Calculated properties

Au2Na (space group #227) by revPBE+D3(BJ) => conventional cell volume 470.1 Å³, number of atoms in the cell 24
SnGe4SSe4 (space group #12) by PET-OMat-S (machine-learned potential) => conventional cell volume 466.5 Å³, number of formula units Z 2, volume per atom 23.32 Å³
CoTh2C2 (space group #139) by r2SCAN+rVV10 => conventional cell volume (10 atoms) 174.4 Å³
MnTa4 (space group #87) by GGA-PBEsol => conventional cell volume 162.1 Å³, number of formula units Z 2